Al₄Au₄Sr₃ (space group I4̄3m, No. 217) by DFT (r2SCAN) => interband ε2 (0.5 eV) 62, interband ε2 (0.75 eV) 36, interband ε2 (1 eV) 39, interband ε2 (1.25 eV) 32, interband ε2 (1.5 eV) 22, interband ε2 (2 eV) 17
MgNi5As4 (space group P21/m) by r2SCAN+rVV10 => volume 14.1 Å³ per atom
GaAu₄Mg₃ (space group P4/mmm, No. 123) by DFT (r2SCAN) => bulk modulus 97 GPa
PtCa₄N (space group C2/c, No. 15) by DFT (r2SCAN) => energy of formation -0.76 eV per atom
TaWMoAs3 (space group R3) by MS-PBEl (remark: doubtful: it includes the strain energy of another functional's geometry) => energy of formation -0.22 eV per atom
CdLi₂SiS₄ (space group Pmn2₁, No. 31), absolute temperature 600 K by DFT (r2SCAN) => lattice thermal conductivity (a) 2.7 W/(m K), lattice thermal conductivity (b) 1.7 W/(m K), lattice thermal conductivity (c) 2.4 W/(m K)
Al₆RhNi₃ (space group Amm2, No. 38) by DFT (PBEsol) => energy of formation -0.60 eV per atom
H₃OSbF₆ (space group I2₁3, No. 199) by r2SCAN+rVV10 => bulk modulus 26 GPa
Fe4Co (space group I4/mmm) by DFT (r2SCAN) => site moments (Co) 1.89 μB
Ru₅CoSc₆ (space group Immm, No. 71) by DFT (r2SCAN) => elastic constant (C44) 44.4 GPa, elastic constant (C55) 80.6 GPa, elastic constant (C66) 45.0 GPa
YCsTe₄ (space group P4/nbm, No. 125) by r2SCAN+rVV10 => bulk over shear modulus 1.69, longitudinal sound speed 3.17 km/s, transverse sound speed 1.82 km/s, mean sound speed 2.02 km/s, Debye temperature 181 K, minimum lattice thermal conductivity 0.34 W/(m K)
KAuF₄ (potassium tetrafluoroaurate(III)) (space group I4/mcm, No. 140) by DFT (r2SCAN) => energy of formation -1.97 eV per atom
HfSb (space group P2₁3, No. 198), neutral missing Hf atom, hafnium chemical potential at its upper limit by DFT (r2SCAN) => defect formation energy 2.20 eV
F4̄3m cadmium telluride (110) on C2/m lutetium pyrosilicate (010) by r2SCAN+rVV10 with HSE06 band edges => valence offset (film less substrate) 2.97 eV, conduction offset (film less substrate) -2.46 eV
Ga₄GeSe₇ (space group Pc, No. 7) by r2SCAN+rVV10 => electrons per atom (filled shells, Se 4p) 4.4, band centre from the valence band top (filled shells, Se 4p) -2.39 eV
TaNi4Al3 (space group R-3m) by DFT (r2SCAN) => root-mean-square Fermi velocity 3.33 10⁵ m/s, plasma frequency along a 3.53 eV, plasma frequency along b 3.53 eV, plasma frequency along c 3.62 eV